Task: estimate the DFT (r2SCAN) result for 3R-CuAlO2.
Answer: unit cell volume (hexagonal axes) 118.8 Å³ and number of formula units Z 3

Q: What does DFT (LDA) give for CeFeIrP2 [I-4m2]?
A: The unit cell volume (Z = 2) is 147.0 Å³.

Q: What does SCAN give for rutile MnF2 [P42/mnm]?
A: The unit cell volume is 77.28 Å³ and the number of atoms in the cell is 6.

Task: estimate the DFT-PBEsol result for orthorhombic TiGe2 [Immm, orthorhombic].
Answer: unit cell volume (Z = 2) 94.10 Å³ and volume per atom 15.68 Å³

Q: What does DFT (r2SCAN) give for tetragonal TiNbCuAl5 [P4/mmm, tetragonal]?
A: The unit cell volume is 123.5 Å³ and the number of formula units Z is 1.

Task: estimate the DFT (r2SCAN) result for tetragonal Li3Sc3Ni2Sn3 [I-4m2, tetragonal].
Answer: unit cell volume 375.1 Å³, number of atoms in the cell 22 and volume per atom 17.05 Å³

Q: What does DFT (r2SCAN) give for monoclinic CaMnSiO5 [C2/c, monoclinic]?
A: The unit cell volume (32 atoms) is 346.2 Å³.

Q: What does DFT-PBEsol give for orthorhombic NbRu2Co [Pmm2, orthorhombic]?
A: The unit cell volume (8 atoms) is 107.4 Å³.

Q: What does DFT (r2SCAN) give for half-Heusler MgCuBi [F-43m, cubic]?
A: The unit cell volume (12 atoms) is 257.3 Å³ and the volume per atom is 21.44 Å³.

Q: What does DFT (r2SCAN) give for BaMg2Sb2 [P-3m1]?
A: The unit cell volume (5 atoms) is 162.8 Å³.

Q: What does DFT (r2SCAN) give for cubic RbKPd4 [F-43m, cubic]?
A: The unit cell volume is 493.7 Å³ and the number of formula units Z is 4.

Task: estimate the DFT (r2SCAN) result for hexagonal Ag2PbBi [P-6m2, hexagonal].
Answer: unit cell volume 102.3 Å³ and number of atoms in the cell 4

Q: What does DFT (LDA) give for trigonal RbKPdC2 [P3m1, trigonal]?
A: The unit cell volume (Z = 1) is 116.7 Å³.

Q: What does hybrid DFT (HSE06) give for orthorhombic Li2SrGeO4 [Ama2, orthorhombic]?
A: The unit cell volume (Z = 4) is 385.0 Å³.

Task: estimate the DFT (r2SCAN) result for orthorhombic CaZnS2 [Cmc21, orthorhombic].
Answer: unit cell volume 330.6 Å³ and number of formula units Z 4

Q: What does DFT-PBEsol give for tetragonal LiMnAs [P4/nmm, tetragonal] (remark: not the ground state)?
A: The unit cell volume (Z = 2) is 90.52 Å³.

Task: estimate the DFT (r2SCAN) result for trigonal HfZr2TiN4 [P3m1, trigonal].
Answer: unit cell volume 90.66 Å³ and number of atoms in the cell 8

Q: What does DFT-PBE give for CsH2AsO4 [Fdd2]?
A: The unit cell volume (Z = 8) is 1079 Å³.

Q: What does DFT (LDA) give for Mg2CdHg2Te5 [I-4m2]?
A: The unit cell volume is 661.3 Å³ and the number of formula units Z is 2.

Q: What does CHGNet 0.3.0 (machine-learned potential) give for cubic Cs2NaFeF6 [Fm-3m, cubic]?
A: The unit cell volume (40 atoms) is 700.2 Å³ and the volume per atom is 17.50 Å³.

Task: estimate the rev-vdW-DF2 result for trigonal MoSn2S3Se3 [P3m1, trigonal].
Answer: unit cell volume (9 atoms) 203.1 Å³

Q: What does TM give for zinc-blende HgSe?
A: The unit cell volume is 234.4 Å³ and the number of atoms in the cell is 8.

Task: estimate the DFT (r2SCAN) result for monoclinic Li2SnGeO4 [C2, monoclinic].
Answer: unit cell volume 191.8 Å³ and number of atoms in the cell 16

Q: What does DFT (r2SCAN) give for rhombohedral TiNbN2 [R-3m, rhombohedral]?
A: The unit cell volume (hexagonal axes, 12 atoms) is 121.5 Å³.

Task: estimate the r2SCAN+rVV10 result for monoclinic Hf4Fe2Bi5 [P2/m, monoclinic].
Answer: unit cell volume (Z = 1) 297.4 Å³

Task: estimate the DFT (r2SCAN) result for tetragonal BaAgO2 [P4/mmm, tetragonal].
Answer: unit cell volume (4 atoms) 66.96 Å³

Q: What does PBE0 give for monoclinic GeP (remark: it relaxed far from the starting structure)?
A: The unit cell volume (Z = 12) is 587.5 Å³.

Task: estimate the r2SCAN+U+rVV10 result for tetragonal CsMo2I2Br5 [I-42d, tetragonal].
Answer: unit cell volume 1322 Å³ and number of atoms in the cell 40

Task: estimate the DFT (r2SCAN) result for BaSnO3 [R-3].
Answer: unit cell volume (hexagonal axes, Z = 6) 486.3 Å³

Task: estimate the hybrid DFT (HSE06) result for GdScO3 [Pnma].
Answer: unit cell volume 249.9 Å³ and number of atoms in the cell 20

Q: What does r2SCAN+U give for triclinic CoTa3(PO4)6 [P1, triclinic]?
A: The unit cell volume is 475.7 Å³, the number of formula units Z is 1 and the volume per atom is 13.99 Å³.

Task: estimate the SCAN result for K2Te [Fm-3m].
Answer: unit cell volume (12 atoms) 535.7 Å³ and volume per atom 44.64 Å³